Rb2CaI2Br2 (I4/mmm); r2SCAN + SOC; spin-splitting energy ΔE (VB): 0.00 meV; coefficient α of the SOC-induced valence-band spin splitting: 0.00 eV Å; conduction band spin-splitting energy: 0.00 meV; conduction-band spin-splitting constant α: 0.00 eV Å
AgF8LiZn2 (Cmmm); r2SCAN + SOC; spin-splitting energy ΔE (VB): 0.00 meV; coefficient α of the SOC-induced valence-band spin splitting: 0.00 eV Å; conduction band spin-splitting energy: 0.00 meV; conduction-band spin-splitting constant α: 0.00 eV Å
KRbSb2Sn2 (P3m1); r2SCAN + SOC; spin-splitting energy ΔE (VB): 110 meV; conduction band spin-splitting energy: 13 meV; conduction-band spin-splitting constant α: 0.75 eV Å
BaH4O4P2 (Ccce); r2SCAN + SOC; spin-splitting energy ΔE (VB): 0.00 meV; coefficient α of the SOC-induced valence-band spin splitting: 0.00 eV Å; conduction band spin-splitting energy: 0.00 meV; conduction-band spin-splitting constant α: 0.00 eV Å
O4TeZn (C2/c); r2SCAN + SOC; spin-splitting energy ΔE (VB): 0.00 meV; coefficient α of the SOC-induced valence-band spin splitting: 0.00 eV Å; conduction band spin-splitting energy: 0.00 meV; conduction-band spin-splitting constant α: 0.00 eV Å
I7STa3 (P3m1); r2SCAN + SOC; spin-splitting energy ΔE (VB): 27 meV; coefficient α of the SOC-induced valence-band spin splitting: 0.18 eV Å; conduction band spin-splitting energy: 12 meV; conduction-band spin-splitting constant α: 0.15 eV Å
HfLa2O5 (Cmcm); r2SCAN + SOC; spin-splitting energy ΔE (VB): 0.00 meV; coefficient α of the SOC-induced valence-band spin splitting: 0.00 eV Å; conduction band spin-splitting energy: 0.00 meV; conduction-band spin-splitting constant α: 0.00 eV Å
CaCuAs (P63/mmc); r2SCAN + SOC; spin-splitting energy ΔE (VB): 0.00 meV; coefficient α of the SOC-induced valence-band spin splitting: 0.00 eV Å; conduction band spin-splitting energy: 0.00 meV; conduction-band spin-splitting constant α: 0.00 eV Å
AsCs2I6Li (Fm-3m); r2SCAN + SOC; spin-splitting energy ΔE (VB): 0.00 meV; coefficient α of the SOC-induced valence-band spin splitting: 0.00 eV Å; conduction band spin-splitting energy: 0.00 meV; conduction-band spin-splitting constant α: 0.00 eV Å
Ca3MgSi2O8 (P21/c); r2SCAN + SOC; spin-splitting energy ΔE (VB): 0.00 meV; coefficient α of the SOC-induced valence-band spin splitting: 0.00 eV Å; conduction band spin-splitting energy: 0.00 meV; conduction-band spin-splitting constant α: 0.00 eV Å
FGaO4S (P-1); r2SCAN + SOC; spin-splitting energy ΔE (VB): 0.00 meV; coefficient α of the SOC-induced valence-band spin splitting: 0.00 eV Å; conduction band spin-splitting energy: 0.00 meV; conduction-band spin-splitting constant α: 0.00 eV Å
C11H16O2 (P21); r2SCAN + SOC; spin-splitting energy ΔE (VB): 0.00 meV; conduction band spin-splitting energy: 0.00 meV
H4Na2Pd (I4/mmm); r2SCAN + SOC; spin-splitting energy ΔE (VB): 0.00 meV; coefficient α of the SOC-induced valence-band spin splitting: 0.00 eV Å; conduction band spin-splitting energy: 0.00 meV; conduction-band spin-splitting constant α: 0.00 eV Å
AlBa2S5Y (Cmc21); r2SCAN + SOC; spin-splitting energy ΔE (VB): 0.00 meV; conduction band spin-splitting energy: 0.00 meV
LaAg5Cl8 (I-4); r2SCAN + SOC; spin-splitting energy ΔE (VB): 23 meV; conduction band spin-splitting energy: 0.00 meV
HfMgO6Y2 (R3); r2SCAN + SOC; spin-splitting energy ΔE (VB): 8 meV; coefficient α of the SOC-induced valence-band spin splitting: 0.09 eV Å; conduction band spin-splitting energy: 0.00 meV
Br6SrZn2 (C2/c); r2SCAN + SOC; spin-splitting energy ΔE (VB): 0.00 meV; coefficient α of the SOC-induced valence-band spin splitting: 0.00 eV Å; conduction band spin-splitting energy: 0.00 meV; conduction-band spin-splitting constant α: 0.00 eV Å
O8RaRe2 (P-3m1); r2SCAN + SOC; spin-splitting energy ΔE (VB): 0.00 meV; coefficient α of the SOC-induced valence-band spin splitting: 0.00 eV Å; conduction band spin-splitting energy: 0.00 meV; conduction-band spin-splitting constant α: 0.00 eV Å
CdCu2GeSTe3 (Cm); r2SCAN + SOC; spin-splitting energy ΔE (VB): 63 meV; coefficient α of the SOC-induced valence-band spin splitting: 1.5 eV Å; conduction band spin-splitting energy: 28 meV; conduction-band spin-splitting constant α: 0.91 eV Å
Ba3S7Sb2 (C2/c); r2SCAN + SOC; spin-splitting energy ΔE (VB): 0.00 meV; coefficient α of the SOC-induced valence-band spin splitting: 0.00 eV Å; conduction band spin-splitting energy: 0.00 meV; conduction-band spin-splitting constant α: 0.00 eV Å
GaH4K (P42/nmc); r2SCAN + SOC; spin-splitting energy ΔE (VB): 0.00 meV; coefficient α of the SOC-induced valence-band spin splitting: 0.00 eV Å; conduction band spin-splitting energy: 0.00 meV; conduction-band spin-splitting constant α: 0.00 eV Å
CuScHfS4 (Imma); r2SCAN + SOC; spin-splitting energy ΔE (VB): 0.00 meV; coefficient α of the SOC-induced valence-band spin splitting: 0.00 eV Å; conduction band spin-splitting energy: 0.00 meV; conduction-band spin-splitting constant α: 0.00 eV Å
Cd2F8GaNa (Cmmm); r2SCAN + SOC; spin-splitting energy ΔE (VB): 0.00 meV; coefficient α of the SOC-induced valence-band spin splitting: 0.00 eV Å; conduction band spin-splitting energy: 0.00 meV; conduction-band spin-splitting constant α: 0.00 eV Å
PSScSe3 (P-1); r2SCAN + SOC; spin-splitting energy ΔE (VB): 0.00 meV; coefficient α of the SOC-induced valence-band spin splitting: 0.00 eV Å; conduction band spin-splitting energy: 0.00 meV; conduction-band spin-splitting constant α: 0.00 eV Å
C4H3KO4 (Pbcm); r2SCAN + SOC; spin-splitting energy ΔE (VB): 0.00 meV; coefficient α of the SOC-induced valence-band spin splitting: 0.00 eV Å; conduction band spin-splitting energy: 0.00 meV; conduction-band spin-splitting constant α: 0.00 eV Å
CaPo4Sr3 (Cmmm); r2SCAN + SOC; spin-splitting energy ΔE (VB): 0.00 meV; coefficient α of the SOC-induced valence-band spin splitting: 0.00 eV Å; conduction band spin-splitting energy: 0.00 meV; conduction-band spin-splitting constant α: 0.00 eV Å
BiCr2CsO8 (P-3); r2SCAN + SOC; spin-splitting energy ΔE (VB): 0.00 meV; coefficient α of the SOC-induced valence-band spin splitting: 0.00 eV Å; conduction band spin-splitting energy: 0.00 meV; conduction-band spin-splitting constant α: 0.00 eV Å
CaLiP (Pnma); r2SCAN + SOC; spin-splitting energy ΔE (VB): 0.00 meV; coefficient α of the SOC-induced valence-band spin splitting: 0.00 eV Å; conduction band spin-splitting energy: 0.00 meV; conduction-band spin-splitting constant α: 0.00 eV Å
Li4NbO6Rh (C2); r2SCAN + SOC; spin-splitting energy ΔE (VB): 4 meV; coefficient α of the SOC-induced valence-band spin splitting: 0.08 eV Å; conduction band spin-splitting energy: 33 meV
SnO(SO4) (C2/c); r2SCAN + SOC; spin-splitting energy ΔE (VB): 0.00 meV; coefficient α of the SOC-induced valence-band spin splitting: 0.00 eV Å; conduction band spin-splitting energy: 0.00 meV; conduction-band spin-splitting constant α: 0.00 eV Å
F6InNaTl2 (Fm-3m); r2SCAN + SOC; spin-splitting energy ΔE (VB): 0.00 meV; coefficient α of the SOC-induced valence-band spin splitting: 0.00 eV Å; conduction band spin-splitting energy: 0.00 meV; conduction-band spin-splitting constant α: 0.00 eV Å
Ag2CuRbSe2 (Pnnm); r2SCAN + SOC; spin-splitting energy ΔE (VB): 0.00 meV; coefficient α of the SOC-induced valence-band spin splitting: 0.00 eV Å; conduction band spin-splitting energy: 0.00 meV; conduction-band spin-splitting constant α: 0.00 eV Å